DFT results

Task: estimate the DFT-r2SCAN result for Sc3Zn2Ga (space group P-3m1).
Answer: occupation n_4p per Ga atom 3.0 and gallium 4p band centre (filled states only, Fermi level at zero) -2.26 eV